Computed values

Formula & Symmetry & Theory & Remark & Result \\
\hline
PtSb$_2$Te$_5$ & No. 164 & r²SCAN+rVV10 & - & total magnetization 0.00 μB per formula unit \\
Ba$_2$MnP$_2$O$_8$ & No. 12 & PBEsol+SOC & another spin order may be lower & net moment 5.00 μB/formula unit \\
Li$_2$WO$_4$(IV) & - & DFT-HSE06 & - & total spin moment 0.00 μB/formula unit \\
intermetallic Cr$_6$Pt & No. 12 & DFT-r2SCAN & - & net moment per formula unit 0.00 μB \\
CuGeF$_4$ & No. 15 & AM05 & another spin order may be lower & total magnetic moment per formula unit 1.00 μB \\
RbClO4 & Pnma & DFT-HSE06 & - & magnetic moment per formula unit 0.00 μB \\
ThRhSb (thorium rhodium antimonide) & No. 186 & DFT-r2SCAN & - & total magnetic moment 0.00 μB/formula unit \\
CdGe$_5$Mo$_2$O$_{12}$ & No. 149 & r²SCAN+U & - & total magnetic moment 0.00 μB/formula unit \\
Lu$_7$Ta$_8$SbO$_{32}$ & No. 5 & DFT-r2SCAN & - & net moment per formula unit 0.00 μB \\
TaNbOs$_6$C$_2$ (tantalum niobium osmium carbide) & No. 123 & DFT-r2SCAN & - & total magnetic moment 0.00 μB/formula unit \\
Mg$_6$ZnFeO$_8$ (magnesium zinc iron oxide) & No. 123 & r²SCAN+U & - & net magnetic moment 0.00 μB/formula unit \\
Mn$_2$MoN (manganese molybdenum nitride) & No. 160 & DFT-PBEsol & another spin order may be lower & total magnetization 1.30 μB per formula unit \\
Th$_2$Pa$_2$SnN$_4$Te & No. 123 & DFT-r2SCAN & - & net magnetic moment 0.00 μB/formula unit \\
Mo3MnGa2C2 & P3m1 & DFT-r2SCAN & - & total spin moment 2.21 μB per formula unit \\
TmSc$_3$O$_6$ (thulium scandium oxide) & No. 24 & DFT-r2SCAN & 4f moments left out & magnetic moment per formula unit 0.00 μB \\
NTlZr₃ & Pm3̄m, no. 221 & r²SCAN+rVV10 & - & total magnetic moment 0.00 μB/formula unit \\